First-principles data

When Mo2Pd6Pt (C2/m, monoclinic) is calculated with r2SCAN, the unscreened plasma frequency is 3.30 eV, the rms electron group velocity at E_F is 2.63 ×10⁵ m/s, the ρ_0 × λ is 13.3 ×10⁻¹⁶ Ω m², the lowest Drude plasma frequency is 2.75 eV, the largest principal value of ω_p is 3.94 eV and the ρ × λ (best axis) is 9.78 ×10⁻¹⁶ Ω m². We ran r2SCAN+rVV10 on the (110) surface of Rb2TeSe2 (Cmc21) (ending in Rb over Se and Te, from the bulk band edges) and found that its surface electron affinity is 3.06 eV. We ran r2SCAN on Lu2Pd2Pb (P4/mbm, tetragonal) and found that its mean Bader basin volume V_Bader of Lu is 15.0 Å3, its mean Bader basin volume V_Bader of Pd is 23.6 Å3 and its mean Bader basin volume V_Bader of Pb is 29.2 Å3. We ran r2SCAN on VNi14As (P4/mmm, tetragonal) and found that its energy above the ground-state hull is 53 meV/atom, its cohesion energy is 4.59 eV/atom and its D_calc is 9.12 g/cc. We ran r2SCAN+U on CoMnSeO6 (C2/c, monoclinic) (evaluated at temperature T = 600 K) and found that its v_median of heat carriers along the axis of largest κ is 3.2 km s⁻¹ and its median phonon lifetime (heat-carrying modes, κ_max direction) is 3.8 ps. We ran r2SCAN on AgGaO2 (I-42d) and found that its closest Ga–O contact distance is 1.84 Å and its closest Ag–O contact distance is 2.38 Å. We ran r2SCAN+U on MgVF5 (C2/c, monoclinic) and found that its V/N is 12.3 Å^3/atom. When potassium hexabromoselenate(IV) (Fm-3m, cubic) is calculated with r2SCAN+rVV10 (remark: has imaginary modes), the wavenumber of the most imaginary phonon mode is -29 1/cm, the upper limit of the phonon spectrum is 260 1/cm and the highest zone-centre LO frequency is 257 1/cm. When a neutral vacancy on the O sublattice in Al4TiO8 (C2/m, monoclinic) (Wyckoff position 4i (0.36, 0, 0.54), O-rich limit) is calculated with r2SCAN, the defect formation energy is 5.86 eV. When hexagonal ruthenium(0001) with a tetragonal magnesium fluoride (101) overlayer is calculated with r2SCAN+rVV10 (remark: this method missed its lab check), the zero-frequency relative permittivity of the film in the normal direction is 4.80. When Na2VOF4 (C2/c, monoclinic) is calculated with r2SCAN+U, the formation enthalpy is -2.98 eV/atom. We ran r2SCAN on Pt9GaSn2 (P4/mmm) and found that its mean imaginary part of the interband dielectric function from 800 to 2500 nm is 23.